## LaLu(CN₂)₃ in No. 161
an estimate of Ce³⁺'s light (r2SCAN+U ΔSCF and a learned potential's force constants, scaled to measurement) results
estimated Eem (Ce³⁺, 5d→4f): 3.19 eV